{"formula": "Ho(OH)₂Cl", "sg": "P2₁/m", "case": "at 300 K", "xc": "r2SCAN+rVV10", "phononic part of the thermal conductivity [W/mK]": 5.3, "kL (no isotope scattering) [W/mK]": 5.4, "polycrystalline lattice thermal conductivity (100 nm grain size) [W/mK]": 3.8, "thermal diffusivity of the lattice [mm²/s]": 2.2, "isochoric volumetric heat capacity [MJ/(m³ K)]": 2.40}
{"formula": "ZnBeTe2", "sg": "Pmc21", "case": "at 600 K", "xc": "r2SCAN+rVV10", "a-axis phonon thermal conductivity κph [W/mK]": 8.3, "phonon thermal conductivity along b [W/mK]": 7.1, "lattice thermal conductivity along the c axis [W/mK]": 6.8}